Formula & Symmetry & Functional & Spin splitting between the valence band edges [eV] & Fully spin-polarised energy range at the bottom of the conduction band [eV] \\
\hline
Ba$_3$Cr$_2$SbO$_9$ & Ama2, #40 & r2SCAN+U & 0.83 & 2.77 \\
KSr2PuBr8 & P2/m & r2SCAN+U & 0.68 & 1.72 \\
BaVOF4 & Fdd2 & r2SCAN+U & 2.56 & 0.77 \\
Gd$_2$W$_2$O$_7$ & I4$_1$/a, #88 & r2SCAN+U & 2.80 & 0.97 \\
cobalt(II) antimonate (CoSb$_2$O$_6$) & P321, #150 & r2SCAN+U & 0.06 & 0.02 \\
Ca$_2$HfVO$_6$ & P2$_1$/c, #14 & r2SCAN+U & 1.59 & 0.70 \\
Rb2CdPu3O12 & P-1 & r2SCAN+U & 0.45 & 0.15 \\
Li$_5$Cr$_3$(PO$_4$)$_4$ & P1, #1 & r2SCAN+U & 0.56 & 0.50 \\
Ba$_2$AmSbO$_6$ & R-3, #148 & r²SCAN & 2.50 & 1.86 \\
Ra2GdSbO6 & Fm-3m & r²SCAN & 0.00 & 0.19 \\
KPuMo$_2$O$_8$ & P-3m1, #164 & r2SCAN+U & 3.01 & 0.25 \\
MoSe$_2$Cl$_{12}$ & Fdd2, #43 & r2SCAN+U+rVV10 & 0.72 & 1.07 \\
GdTa4O12 & Pm & r²SCAN & 0.07 & 3.04 \\
KTlNbCl$_6$ & P-31c, #163 & r2SCAN+rVV10 & 2.22 & 0.46 \\
C26H24Cl2N8NiO10S2 & P-1 & r2SCAN+rVV10 & 0.41 & 0.01 \\
NiTi4(PO4)6 & R-3 & r2SCAN+U & 0.01 & 0.00 \\
PtCrHfO$_6$ & P4$_2$nm, #102 & r²SCAN & 0.36 & 0.94 \\
Sr$_2$InPuO$_6$ & P2$_1$/c, #14 & r2SCAN+U & 0.59 & 0.49 \\
silver hexacyanoferrate(III) (Ag$_3$Fe(CN)$_6$) & P-31m, #162 & r²SCAN & 0.07 & 2.93 \\
Na$_6$BiF$_{12}$ & P-1, #2 & r²SCAN & 0.03 & 0.39 \\
Tl$_2$PaI$_4$Br$_2$ & C2/m, #12 & r2SCAN+rVV10 & 1.61 & 0.42 \\
Hg$_2$NpBr$_4$ & P-1, #2 & r2SCAN+U & 0.26 & 0.01 \\
Rb2UBr6 & P21/c & r2SCAN+U & 0.93 & 0.99 \\
Fe$_3$Cr$_2$Si$_3$O$_{12}$ & Cc, #9 & r2SCAN+U & 0.22 & 0.15 \\